First-principles data

CaTiVCo2Sb3 (P3m1), temperature: 300; Boltzmann equation in PET-MAD, on a structure that the potential relaxed and DFT didn't; MLIP-BTE fraction of phonon thermal conductivity arising from intermode tunneling at 300 K: 2.44 %; fractional four-phonon scattering rate Γ4/Γ_tot of heat-carrying phonons at 300 K from the Boltzmann transport equation (BTE) using an ML interatomic potential: 6.7 %; phonon MFP at 50% of cumulative κL at 300 K from the Boltzmann transport equation with an MLIP: 39.6 nm; a-axis lattice thermal conductivity at 300 K (BTE, machine-learned potential): 6.43 W/m-K; BTE-calculated LTC along the b axis at 300 K using a machine-learning force field (MLFF): 6.43 W/m-K; c-axis phonon thermal conductivity κph at T = 300 K (Boltzmann transport equation, MLFF): 3.57 W/m-K
CdTe (F-43m), temperature: 300; Boltzmann equation in PET-MAD, on a structure that the potential relaxed and DFT didn't; MLIP-BTE fraction of phonon thermal conductivity arising from intermode tunneling at 300 K: 2.12 %; fractional four-phonon scattering rate Γ4/Γ_tot of heat-carrying phonons at 300 K from the Boltzmann transport equation (BTE) using an ML interatomic potential: 37.9 %; phonon MFP at 50% of cumulative κL at 300 K from the Boltzmann transport equation with an MLIP: 176.1 nm; a-axis lattice thermal conductivity at 300 K (BTE, machine-learned potential): 5.54 W/m-K; BTE-calculated LTC along the b axis at 300 K using a machine-learning force field (MLFF): 5.54 W/m-K; c-axis phonon thermal conductivity κph at T = 300 K (Boltzmann transport equation, MLFF): 5.54 W/m-K; vs measured: thermal conductivity = 6.2 W/(m K), thermal conductivity = 0.06 W/(cm K) (zincblende)
Mg2CdAs2 (I41/acd), temperature: 300; Boltzmann equation in PET-MAD, on a structure that the potential relaxed and DFT didn't; MLIP-BTE fraction of phonon thermal conductivity arising from intermode tunneling at 300 K: 25.05 %; fractional four-phonon scattering rate Γ4/Γ_tot of heat-carrying phonons at 300 K from the Boltzmann transport equation (BTE) using an ML interatomic potential: 5.9 %; phonon MFP at 50% of cumulative κL at 300 K from the Boltzmann transport equation with an MLIP: 54.8 nm; a-axis lattice thermal conductivity at 300 K (BTE, machine-learned potential): 1.08 W/m-K; BTE-calculated LTC along the b axis at 300 K using a machine-learning force field (MLFF): 1.08 W/m-K; c-axis phonon thermal conductivity κph at T = 300 K (Boltzmann transport equation, MLFF): 0.90 W/m-K
Tl2Ba2La2Mg11F34 (P-1), temperature: 300; Boltzmann equation in PET-MAD, on a structure that the potential relaxed and DFT didn't; MLIP-BTE fraction of phonon thermal conductivity arising from intermode tunneling at 300 K: 64.92 %; fractional four-phonon scattering rate Γ4/Γ_tot of heat-carrying phonons at 300 K from the Boltzmann transport equation (BTE) using an ML interatomic potential: 8.3 %; phonon MFP at 50% of cumulative κL at 300 K from the Boltzmann transport equation with an MLIP: 2.3 nm; a-axis lattice thermal conductivity at 300 K (BTE, machine-learned potential): 1.13 W/m-K; BTE-calculated LTC along the b axis at 300 K using a machine-learning force field (MLFF): 1.14 W/m-K; c-axis phonon thermal conductivity κph at T = 300 K (Boltzmann transport equation, MLFF): 1.09 W/m-K